First-principles data

With DFT (r2SCAN), we obtain for Zr4Rh3Au [#44] a second-order elastic constant C44 of 51.7 GPa, a second-order elastic constant C55 of 18.0 GPa and a second-order elastic constant C66 of 71.4 GPa.
With DFT (r2SCAN), we obtain for Ru2Si [#8] an interband ε2 at 0.5 eV of 80, an interband ε2 at 0.75 eV of 61, an interband ε2 at 1 eV of 46, an interband ε2 at 1.25 eV of 33, an interband ε2 at 1.5 eV of 33 and an interband ε2 at 2 eV of 26.
With DFT (r2SCAN), we obtain for Mo3Fe3C [#227] a μ0M of 1.01 T and a spin polarisation P(EF) of 15 %.
Calculations on CoSeO4·H2O [C2/c] with r2SCAN+U and HSE06 yield a static dielectric constant κ of 6.
Calculations on BaAuIn2Ge [#107] with DFT (r2SCAN) yield a c-axis resistivity–mean free path product of 53.65 10⁻¹⁶ Ω m².
With DFT (r2SCAN), we obtain for KOsOF4 [C2/m] a hole eff. mass (b direction) of 0.24 mₑ.
Calculations on Rh5Be7 [#71] with DFT (r2SCAN) yield a mean Bader charge on rhodium atoms of -2.14 e and a mean Bader charge on beryllium atoms of 1.53 e.
Calculations on InGa4Al [#12] with DFT (r2SCAN) yield a 400–700 nm absorption cross section per volume of a sphere in water in the small-particle limit of 3.8 μm²/μm³ and a 700–1350 nm absorption cross section per volume of a sphere in water in the small-particle limit of 1.3 μm²/μm³.
With r2SCAN+rVV10, we obtain for amorphous Sb53Te22S18Se7 (remark: a learned potential made the glass) a harmonic heat capacity at 100 K of 0.185 J/g·K, a harmonic heat capacity at 150 K of 0.210 J/g·K, a harmonic heat capacity at 200 K of 0.222 J/g·K, a harmonic heat capacity at 250 K of 0.228 J/g·K, a harmonic heat capacity at 300 K of 0.231 J/g·K and a harmonic heat capacity at 400 K of 0.235 J/g·K.
With HSE06+BSE, we obtain for C6H10Cl4N4Pd [#2] (at a pressure of 1.5 GPa) a lowest optically allowed excitonic transition energy of 2.879 eV.
Calculations on Rh4Cu [#166] with PET-OMAD-S (machine-learned potential) yield a min. optical phonon freq. at Γ (imag. as negative) of 80.55 cm^-1.
With r2SCAN+rVV10 shifted to the HSE06 gap, we obtain for C9H11ClN6O2 [#4] a n(589 nm) at 38° from the a axis of 1.61, a n (λ = 589 nm, E at 16° to c) of 1.93 and a n (E ∥ b, λ = 589 nm) of 1.93.
Calculations on Al2Ge [#194] with HSE06+D3(BJ) yield a min. optical phonon freq. at Γ (imag. as negative) of 42.70 cm^-1.
Calculations on chalcopyrite-type zinc tin phosphide (uniaxial strain ε = +1.6% along [001]) with DFT (LDA) yield a V/N of 22 Å3/atom.
Calculations on D022 niobium trialuminide [#139] with HSE06 + SOC yield a Seebeck coefficient at zero doping and 300 K with 1/τ(E) ∝ DOS(E) of -53 μV K⁻¹, a Seebeck coefficient at zero doping and 600 K with 1/τ(E) ∝ DOS(E) of -59 μV K⁻¹ and a Seebeck coefficient at zero doping and 900 K with 1/τ(E) ∝ DOS(E) of -58 μV K⁻¹.
With DFT (r2SCAN), we obtain for Na2ZnSiTe4 [#82] an a-axis length of 7.160 Å, a unit-cell edge length c of 10.26 Å, a mass density of 4.105 g/cm3, an average nearest-neighbor distance ⟨dNN⟩ of 2.691 Å and an average distance between Na and its 4 nearest neighbours of 3.141 Å.